Simulation summary

Compound & Space group & System & Method & Remark & Result \\
\hline
monoclinic Y4AlGe4 & C2/m, No. 12 & - & r2SCAN meta-GGA & - & incompressibility 83 GPa \\
triclinic C2H9ClFeN3O3S & P-1, No. 2 & - & r²SCAN + spin-orbit coupling & - & VB spin splitting 0.00 meV; spin-splitting parameter α of the valence band 0.00 eV Å; magnitude of the conduction-band spin splitting 0.00 meV; spin-splitting strength α in the conduction band 0.00 eV Å \\
monoclinic K2Li2NpSe4 & C2/m, No. 12 & - & r²SCAN+rVV10 & - & VBM-referenced center of mass of the occupied Se 4p partial DOS -1.54 eV \\
zircon-type ScVO4 & - & substitutional N impurity at the O site (N_{O}) & HSE06 hybrid DFT & further charges may be stable & (3+/+) CTL above the VBM 1.85 eV; (3+/+) CTL below the CBM 2.39 eV; (+/−) CTL above the VBM 2.08 eV; (+/−) CTL below the CBM 2.16 eV \\